Calculated properties

r²SCAN with HSE06 band edges gives substitutional Mg on the Ac site (Mg_Ac) in WAcTmO6 (space group P312) a unpaired electrons (charge +2) of 1, a unpaired electrons (charge +1) of 0.00, a unpaired electrons (charge 0) of 1 and a unpaired electrons (charge -1) of 0.00.
r²SCAN with HSE06 band edges predicts that Al on Ge's site in pyrochlore Y2Ge2O7 (space group Fd-3m) (remark: further charges may be stable) has a unpaired electrons (charge +1) of 0.00, a unpaired electrons (charge 0) of 1 and a unpaired electrons (charge -1) of 0.00.
r²SCAN with HSE06 band edges predicts that P on the Si site (P_Si) in CdBeSi2P4 (space group I-4) (site 2d at 0 0.5 0.75) (remark: further charges may be stable) has a unpaired electrons (charge +1) of 0.00 and a unpaired electrons (charge 0) of 1.
r²SCAN with HSE06 band edges predicts that interstitial O in BaGeSi3O9 (space group P-6c2) (remark: further charges may be stable) has a unpaired electrons (charge 0) of 0.00, a unpaired electrons (charge -1) of 1 and a unpaired electrons (charge -2) of 0.00.
r²SCAN+rVV10 with HSE06 band edges predicts that substitutional N on the O site (N_O) in stannous monofluorophosphate (SnPO3F) (space group P21/c) (site 4e at 0.31 0.19 0.54) has a unpaired electrons (charge +1) of 0.00, a unpaired electrons (charge 0) of 1 and a unpaired electrons (charge -1) of 0.00.
r²SCAN with HSE06 band edges gives a vacant O site (Va_O) in AlLu3O6 (space group Cmc21) (site 8b at 0.16 0.02 0.27) (remark: further charges may be stable) a unpaired electrons (charge +2) of 0.00, a unpaired electrons (charge +1) of 1 and a unpaired electrons (charge 0) of 0.00.
r²SCAN+rVV10 with HSE06 band edges predicts that substitutional N on the O site (N_O) in C6H3Cl2OTl (space group P21/c) has a unpaired electrons (charge 0) of 1 and a unpaired electrons (charge -1) of 0.00.
r²SCAN with HSE06 band edges gives N on O's site in Zn2Te3O8 (space group C2/c) (site 8f at 0.24 0.52 0.46) a unpaired electrons (charge +3) of 0.00, a unpaired electrons (charge +2) of 1, a unpaired electrons (charge +1) of 0.00 and a unpaired electrons (charge -1) of 0.00.
r²SCAN with HSE06 band edges predicts that substitutional Sn on the Bi site (Sn_Bi) in BiBaSbO6 (space group P-31c) (remark: further charges may be stable) has a unpaired electrons (charge 0) of 1 and a unpaired electrons (charge -1) of 0.00.
r²SCAN with HSE06 band edges predicts that N on O's site in monoclinic LaTaO4 (space group P21/c) (site 4e at 0.33 0.67 0.95) has a unpaired electrons (charge +3) of 2, a unpaired electrons (charge +2) of 1, a unpaired electrons (charge +1) of 0.00 and a unpaired electrons (charge -1) of 0.00.
r²SCAN with HSE06 band edges predicts that substitutional Ti on the Nb site (Ti_Nb) in 1:2 ordered perovskite barium magnesium niobium oxide has a unpaired electrons (charge +1) of 0.00, a unpaired electrons (charge 0) of 1 and a unpaired electrons (charge -1) of 0.00.
r²SCAN+rVV10 with HSE06 band edges gives a vacant Cs site (Va_Cs) in C6H4CsNO3 (space group P21/c) (remark: further charges may be stable) a unpaired electrons (charge 0) of 1 and a unpaired electrons (charge -1) of 0.00.
r²SCAN with HSE06 band edges gives a vacant Sb site (Va_Sb) in arsenopyrite-type rhodium diantimonide (site 4e at 0.35 0.64 0.13) (remark: further charges may be stable) a unpaired electrons (charge 0) of 1 and a unpaired electrons (charge -1) of 0.00.
r²SCAN with HSE06 band edges gives N on O's site in AgSnO(PO4) (space group C2/c) (site 8f at 0.09 0.22 0.63) a unpaired electrons (charge 0) of 1 and a unpaired electrons (charge -1) of 0.00.
r²SCAN with HSE06 band edges gives a vacant Li site (Va_Li) in lithium metagermanate (Li2GeO3) (space group Cmc21) (remark: further charges may be stable) a unpaired electrons (charge 0) of 1 and a unpaired electrons (charge -1) of 0.00.
r²SCAN with HSE06 band edges predicts that Cl in an interstitial position (Cl_i) in zircon-type hafnium(IV) silicate has a unpaired electrons (charge +4) of 1, a unpaired electrons (charge +3) of 0.00, a unpaired electrons (charge +1) of 0.00 and a unpaired electrons (charge -1) of 0.00.
r²SCAN with HSE06 band edges predicts that substitutional Al on the Hf site (Al_Hf) in Hf2BaO5 (space group C2/m) (site 4i at 0.29 0 0.13) has a unpaired electrons (charge +1) of 0.00, a unpaired electrons (charge 0) of 1 and a unpaired electrons (charge -1) of 0.00.
r²SCAN+rVV10 with HSE06 band edges gives a native Si interstitial (Si_i) in Al2SiTe (space group I-42d) a unpaired electrons (charge +2) of 0.00, a unpaired electrons (charge +1) of 1 and a unpaired electrons (charge 0) of 0.00.
r²SCAN with HSE06 band edges predicts that a native O interstitial (O_i) in yttrium metaborate (YB3O6) (space group Ibam) (remark: further charges may be stable) has a unpaired electrons (charge 0) of 0.00, a unpaired electrons (charge -1) of 1 and a unpaired electrons (charge -2) of 0.00.
r²SCAN with HSE06 band edges predicts that substitutional N on the O site (N_O) in huntite-type yttrium aluminium borate (site 9e at 0.41 0 0.5) (remark: further charges may be stable) has a unpaired electrons (charge 0) of 1 and a unpaired electrons (charge -1) of 0.00.
r²SCAN with HSE06 band edges predicts that a vacant Sb site (Va_Sb) in IrSbS (space group Pbca) (remark: further charges may be stable) has a unpaired electrons (charge +2) of 1, a unpaired electrons (charge +1) of 2, a unpaired electrons (charge 0) of 1 and a unpaired electrons (charge -1) of 0.00.
r²SCAN with HSE06 band edges predicts that a vacant Se site (Va_Se) in AgBaSeF (space group P4/nmm) has a unpaired electrons (charge +2) of 0.00, a unpaired electrons (charge +1) of 1 and a unpaired electrons (charge 0) of 0.00.
r²SCAN with HSE06 band edges predicts that substitutional Cl on the O site (Cl_O) in corundum-type Ta2Mg4O9 (space group P-3c1) (site 12g at 0.03 0.35 0.92) has a unpaired electrons (charge +1) of 0.00, a unpaired electrons (charge 0) of 1 and a unpaired electrons (charge -1) of 0.00.
r²SCAN+rVV10 with HSE06 band edges predicts that substitutional Zr on the Ac site (Zr_Ac) in AgAcCaTe3 (space group P21/m) has a unpaired electrons (charge +1) of 0.00 and a unpaired electrons (charge 0) of 1.